DFT results

HfNi<sub>6</sub>Sn intermetallic in P-6m2, hexagonal by hybrid DFT (HSE06) => energy of formation -0.28 eV per atom
Sn<sub>5</sub>GeN<sub>8</sub> in R-3m, rhombohedral by hybrid DFT (HSE06) => calculated band gap 1.47 eV